Calculated properties

amorphous HfO2, B on Hf's site | HSE06 (remark: this method failed its lab check; a learned potential made the glass; the carrier often lies away from the defect) | standard deviation over sites of the transition level above valence band (0/-1) 0.21 eV
amorphous HfAl2O5, interstitial O | HSE06 (remark: this method failed its lab check; a learned potential made the glass) | standard deviation over sites of the transition level above valence band (0/-1) 0.28 eV | standard deviation over sites of the transition level above valence band (-1/-2) 0.51 eV | standard deviation over sites of the transition level above valence band (0/-2) 0.26 eV